DFT results

ScGe2 (scandium digermanide) (space group Cmcm) / r2SCAN / highest lattice vibrational frequency 275 cm^-1 / mean vibrational frequency 165 cm^-1 / Debye temperature from the mean phonon frequency 317 K / largest gap in the vibrational density of states (VDOS) 0 cm^-1 / zero-point energy (ZPE) 30.8 meV atom⁻¹ / specific isochoric heat capacity cv at T = 298 K 0.371 J/(g K)
La2As4O9 (space group P-1) / r2SCAN / hole eff. mass (6° from ab-plane normal) 1.1 m_e / mh at 18° to the (100) plane normal 4.8 m_e / effective hole mass along a direction 15 degrees from the crystallographic b axis 8.8 m_e
Mg2ZrNb3N6 (space group C2/m) / r2SCAN / partial DOS of Zr 4d states at EF per eV and Zr atom 0.24 / partial DOS of Nb 4d states at EF per eV and Nb atom 0.80 / partial DOS of N 2p states at EF per eV and N atom 0.13
Ti2Co (space group Fd-3m) / HSE06 / D(E) averaged from about 0.4 eV below to about 0.4 eV above EF 0.712 states/eV per atom
NaH2PO2 (space group C2/m) / r2SCAN+rVV10 / conduction-band effective mass 1.10 m_e
CdPd on amorphous HfO2 / r2SCAN (remark: a learned potential made the glass; this method failed a lab check: effective work function on HfO₂) / Φm,eff 4.03 eV
Rb3Ho2YSe6 (space group C2/m) / r2SCAN+rVV10 (remark: 4f levels left out) / E_above_hull 0.0 meV atom⁻¹ / ρ_calc 5.33 g/cm^3
BaCuScTeSe2 (space group Cmcm) / HSE06 + spin-orbit coupling / undoped electrical conductivity over relaxation time at 600 K 0.00047 ×10¹⁸ per Ω m s / undoped electrical conductivity over relaxation time at 900 K 0.017 ×10¹⁸ per Ω m s
C8H15NO2 (space group P-1) / r2SCAN+rVV10 / formation energy from the elements -0.33 eV atom⁻¹
Pd2NiTe2 (space group Ibam), (010) surface, 5.6 Å film / HSE06 (remark: doubtful: it includes the strain energy of another functional's geometry) / surface energy per unit area 0.25 J/m²
KGdMnTe3 (space group Cmcm) / r2SCAN / average on-site plus induced spin moment μs per Gd 6.99 μ_B / average on-site plus induced spin moment μs per Mn 4.85 μ_B
ScNbO4 (scandium niobate) (space group C2/m), +2.4% biaxial strain in the (001) plane / MACE-MPA-0 (machine-learned potential) / strain-induced change in total energy 14.58 meV atom⁻¹ / mean in-plane stress σ∥ (positive = tensile) 6.564 GPa
CsErZnTe3 (space group Cmcm) / HSEsol (remark: 4f levels left out) / computed direct band gap 2.03 eV; vs experiment: band gap = 2.12 eV (approximate value)
Al4ZrCN4 (space group R3m) / r2SCAN / shear modulus of elasticity 132 GPa / Young's modulus (Y) 327 GPa
pyrite-type platinum pernitride, at 600 K / r2SCAN / phonon frequency below which 50% of the heat is carried 121 cm^-1 / phonon frequency below which 90% of the heat is carried 221 cm^-1
C15H17N3 (space group P-1) / r2SCAN+rVV10 shifted to the HSE06 gap / n(0) 1.80 / ion-clamped dielectric constant 3.24 / 589 nm refractive index 1.86 / birefringence Δn at long wavelengths 0.269 / birefringence at a wavelength of 589 nm 0.322 / Abbe number 17
beta-silicon nitride, phosphorus–phosphorus defect pair (P_Si–P_Si) / PBE0 (remark: P_Si–P_Si(-6) may not be converged; some electrons of P_Si–P_Si(-6) may be the host's own; some electrons of P_Si(-3) may be the host's own) / binding energy of the complex ((P_Si–P_Si)[6-] from P_Si[3-] + P_Si[3-], energy released on pairing) -1.70 eV
NpTeI (space group Pmmn) / r2SCAN+rVV10 / effective hole mass parallel to b 0.35 m_e / mh* along a 19 m_e / c-axis hole mass mh,c 20 m_e
TiCoSi (space group P-62m), +2.4% uniaxial strain along [11-20] / PET-MAD-S 1.6 (machine-learned potential) / cell volume per atom 12.8 Å3/atom
Ba4SbPO (space group I4mm), hole transport / r2SCAN + spin-orbit coupling (remark: The undoped crystal's own electrons and holes change the coefficient by 10 μV/K or more up to 10¹⁸ per cm³ at 900 K, and the second set's often at heavier doping and lower temperature too. Those values hang on the gap, and on giving electrons and holes the same relaxation time. r2SCAN usually makes a gap too narrow. HSE06 gives these bands a gap of 1.07 eV) / thermopower at 900 K for a doping level of 1e+18 cm⁻³ 465 uV/K / thermopower at 900 K for a doping level of 1e+19 cm⁻³ 389 uV/K / thermopower at 900 K for a doping level of 1e+20 cm⁻³ 215 uV/K / thermopower at 900 K for a doping level of 1e+21 cm⁻³ 108 uV/K
α-lithium nitride, on the r2SCAN structure / QSGW / computed direct band gap 3.72 eV
MgNi2As2 (space group C2/m) / r2SCAN / 46 component of the elastic stiffness tensor in Voigt notation -7.6 GPa
LiBaMgInTe3 (space group R3m) / r2SCAN+rVV10 / ρ_calc 4.66 g/cm^3 / formation energy ΔEcp relative to the most competing phases 76 meV atom⁻¹ / cohesive energy Ec 3.40 eV atom⁻¹
In7GaO12 (space group C2/c) / r2SCAN / shear modulus of elasticity 68 GPa / Young's modulus (Y) 179 GPa